DFT results

(21-30)-oriented hexagonal β-CuSCN surface, outermost layer CuSCN, subsurface CuSCN | r2SCAN | outward relaxation of surface Cu atoms relative to the slab center: -1.03 angstrom | outward relaxation of surface C atoms relative to the slab center: -0.01 angstrom | outward relaxation of surface N atoms relative to the slab center: -0.19 angstrom | outward relaxation of surface S atoms relative to the slab center: 0.27 angstrom
Zr4N3 (I4/mmm) | r2SCAN | C11: 301 GPa | C12: 231 GPa | C13: 130 GPa | C33: 372 GPa | C44: 125 GPa | C66: 72.2 GPa
Cu4Mo5O17 (P-1) | r²SCAN with spin–orbit coupling (remark: The undoped crystal's own electrons and holes change the coefficient by 10 μV/K or more up to 10¹⁸ per cm³ at 600 K and up to 10²⁰ at 900 K, and the second set's often at heavier doping and lower temperature too. Those values, of which some even have their sign reversed, hang on the gap, and on giving electrons and holes the same relaxation time. r2SCAN usually makes a gap too narrow. HSE06 gives these bands a gap of 1.66 eV; The holes are so heavy that they may hop rather than move in bands, which the calculation assumes) | Seebeck coefficient at zero doping and T = 600 K: -245 uV/K | Seebeck coefficient at zero doping and T = 900 K: -196 uV/K
Y3PdNiCuSi3 (P-6), biaxially strained by -1.2% in the (0001) plane | CHGNet 0.3.0 (machine-learned potential) | strain energy per atom: 1.619 meV atom⁻¹ | average of the two in-plane principal stresses (tension taken as positive): -1.244 GPa
PdAuSn6 (C2/m), 119Sn Mössbauer spectroscopy | r2SCAN | average Mössbauer isomer shift (IS) referenced to CaSnO3 or SnO2: 2.35 mm/s
K2NpHfO6 (Fm-3m) | r2SCAN | modulus of the Np atomic spin moment with SO coupling: 0.94 μB
Cd4TeSeS2 (I-42m) | r²SCAN+rVV10 | B_0: 55 GPa
CuAu2PS4 (P1) | r2SCAN (remark: signs depend on the cell's orientation) | piezoelectric stress coefficient e21: 0.28 C/m2 | piezoelectric stress coefficient e22: 0.56 C/m2 | piezoelectric stress coefficient e23: 0.19 C/m2 | piezoelectric stress coefficient e24: 0.21 C/m2 | piezoelectric stress coefficient e25: -0.01 C/m2 | piezoelectric stress coefficient e26: -0.08 C/m2